Computed values

Calculations on As1 Mn1 O6 Sr2 in I4/m with r2SCAN+U yield a mean combined spin moment of each Mn atom and the polarization it induces of 4 Bohr magnetons.
With DFT (r2SCAN), we obtain for Ca3 Ge4 Pd4 in I-43m a density of states at the Fermi energy of 0.47 per eV per atom.
Calculations on I4 Rb1 Tl1 Zn1 in P21/m with r2SCAN+rVV10 yield a calculated bandgap energy of 3.34 eV.
With DFT (r2SCAN), we obtain for La1 S2 Y1 in R-3m an electric field gradient Vzz at La of -3.43 ×10²¹ V/m², a (Vxx − Vyy)/Vzz at the La site of 0.00, a La quadrupolar coupling constant CQ (absolute value) of 17.1 MHz, a max. NQR freq. (La) of 3.66 MHz, an electric field gradient Vzz at Y of 0.38 ×10²¹ V/m² and a (Vxx − Vyy)/Vzz at the Y site of 0.00.